Simulation summary

revPBE+D3 predicts that anti-CdCl2-type Y2C has a volume of the unit cell (hexagonal axes) of 198.9 Å³ and a number of atoms in the cell of 9.